Calculated properties

| crystal | symmetry | functional | result |
|---|---|---|---|
| Ti2Al3Co3 | R-3m, no. 166 | EAM (force field) | unit cell volume (hexagonal axes) 703.4 Å³; number of formula units Z 6; volume per atom 14.65 Å³ |
| hexagonal Gd2O3 | P-3m1, no. 164 | rigid-ion Morse (force field) | unit cell volume (Z = 1) 74.34 Å³ |
| N-phase NaNbO3 | - | PET-MAD-S 1.6 (machine-learned potential) | unit cell volume (hexagonal axes) 358.0 Å³; number of atoms in the cell 30 |
| rhombohedral Bi2Te3 | R-3m | r2SCAN+rVV10 | cell volume (hexagonal axes, 15 atoms) 526.1 Å³ |